formula; space group; method; remark; result
Co₃MoSi₅; I4̄m2; r2SCAN+rVV10; -; "cell volume (Z = 2) 234.7 Å³; volume per atom 13.04 Å³"
ordered Ga₀.₅Al₀.₅P₀.₂₅As₀.₇₅; P4̄m2; GFN1-xTB (tight binding); -; "conventional cell volume 180.6 Å³; number of atoms in the cell 8; volume per atom 22.58 Å³"
thallium gallium diselenide (TlGaSe₂); I222; MACE-MPA-0 (machine-learned potential); -; "unit cell volume (Z = 4) 441.6 Å³; volume per atom 27.60 Å³"
aluminum tetraoxycarbide (Al₄CO₄); Cmc2₁; r2SCAN+rVV10; -; "unit cell volume 442.4 Å³; number of atoms in the cell 36; volume per atom 12.29 Å³"
ilmenite-type ZnGeO3; R-3; HSE03; -; conventional cell volume (hexagonal axes, Z = 6) 297.0 Å³
AsTe₂; C2/m; rev-vdW-DF2; -; "volume of the conventional unit cell (Z = 8) 735.3 Å³; volume per atom 30.64 Å³"
Mn2FeSn3; Cmmm; r2SCAN; doubtful; "volume of the unit cell 234.0 Å³; number of atoms in the cell 12"
NbCr2AlC2; P63/mmc; r2SCAN; -; "cell volume V (Z = 2) 142.1 Å³; volume per atom 11.84 Å³"
CoF₃He; I4/mcm; HSE06; -; "conventional cell volume 223.6 Å³; number of formula units Z 4"
HfTiW; Imma; r2SCAN; -; "unit cell volume 219.1 Å³; number of formula units Z 4"
Mg6AuIn3; P21/m; r2SCAN; -; "cell volume 430.6 Å³; number of formula units Z 2; volume per atom 21.53 Å³"
B₂GeHf₄Zn; P6̄m2; PBEsol; -; "unit-cell volume 133.8 Å³; number of formula units Z 1"
CuMo₇O₄₈Ta₁₆; P1; r2SCAN+U; -; "conventional cell volume 893.5 Å³; number of formula units Z 1; volume per atom 12.41 Å³"
alpha-germanium nitride; -; r2SCAN; -; "unit cell volume 349.4 Å³; number of formula units Z 4"
Ag₂GaIr; P4mm; r2SCAN; -; "volume of the unit cell 126.0 Å³; number of formula units Z 2"
C₅GeSi₆; P31m; HSE06; -; "volume of the conventional unit cell 140.4 Å³; number of atoms in the cell 12"
BaBi₂Mg₂O₈; R3̄; r2SCAN; -; "unit-cell volume (hexagonal axes, 39 atoms) 571.4 Å³; volume per atom 14.65 Å³"
SrAuP; P63/mmc; r2SCAN; -; "unit cell volume 138.8 Å³; number of formula units Z 2"
Hf₇Si₈Ta; Pmmm; PBEsol; -; "unit-cell volume 269.0 Å³; number of formula units Z 1"
hexagonal CsCdCl3; P63/mmc; r2SCAN+rVV10; -; "volume of the conventional unit cell 867.0 Å³; number of formula units Z 6"
As₃Mo₂O₁₂Sb; Pm; r2SCAN; -; "volume of the conventional unit cell (18 atoms) 252.0 Å³; volume per atom 14.00 Å³"
rock-salt GeS; Fm-3m; r2SCAN+rVV10; -; "conventional cell volume 154.9 Å³; number of formula units Z 4; volume per atom 19.37 Å³"
Cd₃Mg₂Te₆Zn; C222; LDA; -; "cell volume 774.9 Å³; number of atoms in the cell 24"
niobium (Nb); Fd3̄m; r2SCAN; -; "cell volume V 448.6 Å³; number of atoms in the cell 24; volume per atom 18.69 Å³"